First-principles data

rev-vdW-DF2 run on cubic NbNi4Co (space group F-43m, cubic) finished: magnetic moment = 1.79 μB per formula unit
r2SCAN run on hexagonal SrSi4O9 (space group P-6c2, hexagonal) finished: magnetic moment = 0.00 μB per formula unit
r2SCAN run on orthorhombic CaRhIn2 (space group Cmcm, orthorhombic) finished: magnetic moment = 0.00 μB per formula unit
PBE run on orthorhombic CoAg (space group Cmmm, orthorhombic) (remark: another spin order may be lower) finished: magnetic moment = 1.70 μB per formula unit
r2SCAN run on triclinic Ag2Mo2O7 (space group P-1, triclinic) finished: magnetic moment = 0.00 μB per formula unit
HSE06+D3 run on orthorhombic Mg2SbN3 (space group Cmcm, orthorhombic) finished: magnetic moment = 0.00 μB per formula unit
r2SCAN run on cubic OsIrP (space group F-43m, cubic) finished: magnetic moment = 0.00 μB per formula unit
r2SCAN run on orthorhombic CdAl2SiP4 (space group Pmn2_1, orthorhombic) finished: magnetic moment = 0.00 μB per formula unit
HSE06 run on rhombohedral MnRuPtGa (space group R3m, rhombohedral) finished: magnetic moment = 0.00 μB per formula unit
r2SCAN run on orthorhombic AgAlTe2 (space group Pmc2_1, orthorhombic) finished: magnetic moment = 0.00 μB per formula unit
r²SCAN+rVV10 run on CsAsSeS5 (space group P21/m) finished: magnetic moment = 0.00 μB per formula unit
r2SCAN run on Zn3(PO4)2 (space group R3) finished: magnetic moment = 0.00 μB per formula unit
PBE run on rutile MgF2 finished: magnetic moment = 0.00 μB per formula unit
r2SCAN run on orthorhombic TaGe (space group Cmcm, orthorhombic) finished: magnetic moment = 0.00 μB per formula unit
LDA run on rhombohedral Cd6Co (space group R-3, rhombohedral) (remark: another spin order may be lower) finished: magnetic moment = 0.69 μB per formula unit
r²SCANh run on monoclinic Zn8InO5(BO3)2(OH)3 (space group C2, monoclinic) finished: magnetic moment = 0.00 μB per formula unit